At the r²SCAN+rVV10 level, rock-salt TiN shows a magnetic moment of 0.00 μB/formula unit. At the r²SCAN+U level, LiSrWF8 [I-4] shows a magnetic moment of 1.00 μB/formula unit. According to LDA, TmAgGe [P-62m] (remark: other calculations of this phase find no net moment) has a magnetic moment of 1.48 μB/formula unit. At the r2SCAN level, BaHfWO6 [P312] shows a magnetic moment of 0.00 μB/formula unit. At the HSE06 level, SrCaFeGeO6 [P42/mmc] (remark: another spin order may be lower) shows a magnetic moment of 4.0 μB/formula unit. At the r2SCAN level, Co3GaSn5 [C2/m] shows a magnetic moment of 1.14 μB/formula unit. According to r²SCAN+U, PbMn4O5 [R-3m] has a magnetic moment of 0.00 μB/formula unit. At the OFR2 level, FeBe3 [Pm-3m] (remark: the magnetic order is undecided) shows a magnetic moment of 1.63 μB/formula unit. According to r2SCAN, Sr2Pt(OH)2S2 [C2/m] has a magnetic moment of 0.00 μB/formula unit. At the PBE level, FeCoAl2As2 [R-3m] shows a magnetic moment of 0.37 μB/formula unit. At the r2SCAN level, MgMnTe2 [P-4m2] shows a magnetic moment of 0.00 μB/formula unit. According to r²SCAN+rVV10, SrV2O6 [C2/m] has a magnetic moment of 0.00 μB/formula unit. At the HSE06 level, BaGeO3 [I41/a] shows a magnetic moment of 0.00 μB/formula unit. At the r2SCAN level, V2SSe3 [P3m1] (remark: another spin order may be lower) shows a magnetic moment of 1.87 μB/formula unit. At the r2SCAN level, ErCd2In [Cmcm] (remark: 4f moments left out) shows a magnetic moment of 0.00 μB/formula unit. At the r2SCAN level, V2O5 [C222_1] shows a magnetic moment of 0.00 μB/formula unit. According to r²SCAN+rVV10, Na3AlH6 [P2_1/c] has a magnetic moment of 0.00 μB/formula unit. At the r2SCAN level, delta-WN [P-6m2] shows a magnetic moment of 0.00 μB/formula unit. According to PBEsol, FeAu [R-3m] (remark: another spin order may be lower) has a magnetic moment of 2.85 μB/formula unit. At the r²SCAN+rVV10 level, RbCeCdSe3 [Cmcm] shows a magnetic moment of 0.00 μB/formula unit. According to r2SCAN, Ba4Ga3Sn [Pmm2] has a magnetic moment of 1.54 μB/formula unit. At the r2SCAN level, IrSe2 [P-3m1] shows a magnetic moment of 0.00 μB/formula unit. According to r2SCAN, Pr2CdO2 [I4/mmm] (remark: 4f moments left out) has a magnetic moment of 0.00 μB/formula unit. At the PBEsol+SOC level, Ta3V3Si2Ge [P-6] (remark: another spin order may be lower) shows a magnetic moment of 2.31 μB/formula unit.